Calculated properties

A 2D slab of platinum disulphide (P-3m1) (2 monolayers) was studied in PW91 (remark: doubtful: it includes the strain energy of another functional's geometry), where its cleavage energy equals -0.2 J/m2.
Within PBE+D3(BJ), a 2D slab of ordered InSe0.5S0.5 (P-3m1) (2 monolayers) is found to have a cleavage energy of 0.3 J/m2.